Computed values

formula  space group  functional  remark  result
Rb4CdAs2  R-3m  hybrid DFT (HSE06)  -  cell volume (hexagonal axes, 21 atoms) 918.8 Å³; volume per atom 43.75 Å³
orthorhombic PtRh2Cd  Cmmm  vdW-DF2  -  cell volume 139.2 Å³; number of formula units Z 2; volume per atom 17.40 Å³
orthorhombic ScLiGaAl  Pmmm  SevenNet-l3i5 (machine-learned potential)  doubtful: it relaxed to a cell whose proportions differ from the given one's by over 8%  cell volume 69.77 Å³; number of formula units Z 1
CaFe5As3  P21/m  DFT (r2SCAN)  -  cell volume (18 atoms) 272.7 Å³
Al4Sb3Bi  Pmm2  DFT (LDA)  -  cell volume 231.6 Å³; number of atoms in the cell 8
tetragonal AgAuSn4  I-4m2  DFT (r2SCAN)  -  cell volume 290.8 Å³; number of atoms in the cell 12
monoclinic PbNb2O6  C2/m  AM05  -  cell volume (Z = 2) 268.3 Å³; volume per atom 14.91 Å³
tetragonal VNi2Zn3  P4/mmm  hybrid DFT (HSE06)  -  cell volume (Z = 1) 74.25 Å³
monoclinic Ca2LaRuO6  Pc  DFT (r2SCAN)  -  cell volume (20 atoms) 264.2 Å³; volume per atom 13.21 Å³
rhombohedral Cd2Zn3S4Se  R3m  DFT (PBEsol)  -  cell volume (hexagonal axes) 659.1 Å³; number of formula units Z 3
WAg  Pm-3m  MACE-MPA-0 (machine-learned potential)  -  cell volume (2 atoms) 33.45 Å³; volume per atom 16.73 Å³
TaNbP2  Pmm2  DFT (LDA)  -  cell volume 61.12 Å³; number of formula units Z 1
monoclinic Cu2CdGeTeS3  C2  hybrid DFT (HSE06)  -  cell volume 706.9 Å³; number of atoms in the cell 32
monoclinic FePd2Ni6  C2/m  EAM (force field)  -  cell volume (18 atoms) 215.6 Å³
CdMg5S3Te3  P3m1  PET-OMAD-S (machine-learned potential)  -  cell volume (12 atoms) 332.7 Å³
orthorhombic KAuS  Cmcm  r2SCAN+rVV10  -  cell volume 315.2 Å³; number of atoms in the cell 12
Sb4SeTe5  R-3m  rev-vdW-DF2  -  cell volume (hexagonal axes, 30 atoms) 951.9 Å³
hexagonal Y2Ir6Al3B  P-6m2  DFT (PBEsol)  -  cell volume 190.8 Å³; number of formula units Z 1
rhombohedral ZrTiGe2  R-3m  DFT (PBE)  -  cell volume (hexagonal axes) 228.2 Å³; number of formula units Z 3
TiNb2C2  C2/c  DFT (r2SCAN)  -  cell volume (20 atoms) 257.6 Å³; volume per atom 12.88 Å³
rhombohedral Cu2MgCo3O8  R-3m  DFT (r2SCAN)  -  cell volume (hexagonal axes) 398.6 Å³; number of atoms in the cell 42; volume per atom 9.490 Å³
cubic ZrW2O8  P213  r2SCAN+D3  D3 may have made this false  cell volume (Z = 4) 776.2 Å³
R8 Ge  R-3  DFT (PBE)  -  cell volume (hexagonal axes, 24 atoms) 519.3 Å³
trigonal Cd5HgS6  P3m1  DFT (LDA)  -  cell volume 293.9 Å³; number of formula units Z 1